DFT results

| crystal | space group | theory | result |
|---|---|---|---|
| CaBi2O(PO4)2 | Pnma | r²SCAN shifted to the HSE06 gap | refractive index at 589 nm (along a) 1.99; refractive index at 589 nm (along b) 1.98; refractive index at 589 nm (along c) 1.91 |
| LaGdH₂Cl₄ | P6̄m2, no. 187 | r²SCAN+rVV10 shifted to the HSE06 gap | refractive index at 589 nm (across c) 1.96; refractive index at 589 nm (along c) 1.83 |
| BaYCuTeSe₂ | Cmcm, no. 63 | r²SCAN+rVV10 shifted to the HSE06 gap | refractive index at 589 nm (along a) 2.89; refractive index at 589 nm (along b) 2.79; refractive index at 589 nm (along c) 2.92 |
| CsSnPS₄ | Pnma, no. 62 | r²SCAN+rVV10 shifted to the HSE06 gap | refractive index at 589 nm (along a) 2.48; refractive index at 589 nm (along b) 2.61; refractive index at 589 nm (along c) 2.68 |
| ZnInAlO₄ | Cmcm, no. 63 | r²SCAN shifted to the HSE06 gap | refractive index at 589 nm (along a) 1.86; refractive index at 589 nm (along b) 1.88; refractive index at 589 nm (along c) 1.88 |
| Sr2LaGaO5 | Fmmm | r²SCAN shifted to the HSE06 gap | refractive index at 589 nm (along a) 1.96; refractive index at 589 nm (along b) 1.95; refractive index at 589 nm (along c) 1.94 |
| La₂HfO₅ | Cmcm, no. 63 | r²SCAN shifted to the HSE06 gap | refractive index at 589 nm (along a) 1.91; refractive index at 589 nm (along b) 1.95; refractive index at 589 nm (along c) 1.93 |
| Na2CdPt2O6 | C2/m | r²SCAN shifted to the HSE06 gap | refractive index at 589 nm (perpendicular to the ab plane) 2.07; refractive index at 589 nm (along b) 2.42; refractive index at 589 nm (along a) 2.42 |